Computed values

Na<sub>2</sub>CrF<sub>4</sub> [#14]
functional: the spin-polarised Bethe-Salpeter equation (on G0W0's levels from HSE06)
lowest d-d exciton energy (BSE): 0.72 eV